First-principles data

Calculations on CuZn3InS5 (P1) with phonons at Γ and the response to a field (r2SCAN) yield a static dielectric constant used in AMSET of 9.2 and an effective polar optical phonon energy ħω_po of 39 meV.